DFT results

RhSnIrO6 (space group P42nm) was studied in r2SCAN meta-GGA, where its field gradient Vzz (Sn) equals 9.02 ×10²¹ V/m² and its field gradient's asymmetry (Sn) equals 0.39. Within r2SCAN meta-GGA, SrMgIr (space group Pnma) is found to have a field gradient Vzz (Sr) of 2.34 ×10²¹ V/m², a field gradient's asymmetry (Sr) of 0.08, a quadrupole coupling size (Sr) of 17.3 MHz, a highest NQR line (Sr) of 2.88 MHz, a field gradient Vzz (Mg) of -0.28 ×10²¹ V/m² and a field gradient's asymmetry (Mg) of 0.78.